formula; space group; case; method; net magnetization [μB/atom]
RhCo; I41/amd; (001) surface, 12.9 Å film; DFT-PBEsol; 0.98
Ti3Rh; Cmcm, No. 63; -; DFT-r2SCAN; 0.00
LaMnO4; I41/amd, No. 141; -; r2SCAN+U; 0.00
antiperovskite Mg3AsN; Pm-3m, No. 221; -; DFT-r2SCAN; 0.00
GdPtF7; P21/c; -; DFT-r2SCAN; 0.00
NiBe16Si16As32; P2, No. 3; -; DFT-r2SCAN; 0.00
Nb3Fe8Pt; P3m1, No. 156; -; DFT-r2SCAN; 1.46
LiBa3BiTe2; Cmce; -; r2SCAN+rVV10; 0.00
SrCa3Mn2O8; P4mm; -; r2SCAN+U; 0.00
TaFe2Rh; I4/mmm, No. 139; -; BEEF-vdW; 1.14
BaCoO2; P3121, No. 152; -; r2SCAN+U; 0.00
MnNiAs6; C2/m, No. 12; -; DFT-r2SCAN; 0.00